DFT results

In₂LuSe₆Tl₃ in C2/m
functional: r2SCAN+rVV10
unit cell volume: 649.7 Å³
number of formula units Z: 2
volume per atom: 27.07 Å³

Br₆InRbZn₂ in C2/c
functional: r2SCAN+rVV10
unit cell volume (Z = 4): 1301 Å³

AlCdSSb in Cc
functional: r2SCAN+rVV10
unit cell volume (16 atoms): 424.0 Å³

CoMnSnTi in F-43m
functional: LDA
unit cell volume: 208.9 Å³
number of formula units Z: 4
volume per atom: 13.05 Å³